Simulation summary

Within r²SCAN+rVV10, CaZnBr₄ (Cmcm, orthorhombic) is found to have a theoretical band gap of 3.87 eV.

Within rVV10, a 2D sheet of Ta₂NiS₄ (P3̄m1, trigonal) (1L) is found to have a cleavage energy of 0.49 J/m².

V₇Ag (Im3̄m, cubic) was studied in DFT-PBEsol, where its Poisson's ratio (Hill average) equals 0.356, its longitudinal speed of sound in a polycrystal equals 6.173 km/s, its transverse speed of sound in a polycrystal equals 2.918 km/s and its elastic Debye temperature equals 412.0 K.

Within DFT-r2SCAN, Ga₅C₄ (P2₁, monoclinic) is found to have a volume of 15.3 Å³ per atom.

Within r²SCAN+U, a (110)-oriented surface of betaII-lithium iron silicate (top layer Fe, then O) is found to have a moment within spheres of topmost atoms (Fe) of 3.29 μB.

LiBr₃ (R3̄m, rhombohedral) was studied in r²SCAN+rVV10, where its volume equals 27.6 Å³ per atom.

Within DFT-HSE06, TaCu3Po4 (P-43m) is found to have a theoretical least direct gap of 1.99 eV and a theoretical band gap with spin-orbit coupling of 1.04 eV.

Within DFT-HSE06, Ag₂MgF₄ (Cmmm, orthorhombic) is found to have a theoretical least direct gap of 3.25 eV and a theoretical band gap with spin-orbit coupling of 2.85 eV.